Calculated properties

When ordered Zr₀.₇₅Ti₀.₂₅Sb (space group R3) is calculated with DFT (r2SCAN), the elastic modulus c15 is -0.4 GPa.

When HfNbN₂ (space group Pmma) is calculated with DFT (r2SCAN), the ρ(300 K) is 33.7 μΩ·cm.

When InP(110) on BaSnF₆(011̄2) is calculated with r2SCAN+rVV10 with HSE06 band edges, the valence band lineup (InP measured from BaSnF₆) is 4.94 eV and the conduction band lineup (InP measured from BaSnF₆) is -1.42 eV.

We ran r2SCAN+U on La3MoO7 (space group Pmn21) (remark: has imaginary modes) and found that its largest imaginary phonon frequency is -437 cm⁻¹ and its largest phonon frequency in the Brillouin zone is 734 cm⁻¹.

We ran DFT (r2SCAN) on SrAlGeN₃ (space group P2₁) and found that its formation energy per atom is -1.03 eV/atom.

When Rb₃Dy₃HfSe₈ (space group R3̄m) is calculated with r2SCAN+rVV10, the in-plane (ab) hole effective mass is 0.47 m₀ and the hole effective mass along the c axis is 7.9 m₀.

We ran DFT (r2SCAN) on ordered Mg₀.₅Hg₀.₅Se₀.₅S₀.₅ (space group R3m) and found that its CBM shift per unit temperature at 300 K excluding lattice expansion is 0.03 meV/K, its ZPR_c at fixed lattice constants is -24 meV and its phonon-induced CBM shift at T = 300 K in a fixed cell is -9 meV.

We ran r2SCAN+rVV10 on Cu₂CdSnS₄(001) with a cubic PbTiO₃(100) overlayer and found that its interfacial work of separation is 0.83 J/m2, its smallest cross-interface atomic separation is 1.95 angstrom and its interface dipole potential is 0.15 eV.